{"compound": "HfZrCN", "space_group": "R3m, rhombohedral", "method": "r²SCAN", "total spin moment [μB/formula unit]": 0.00}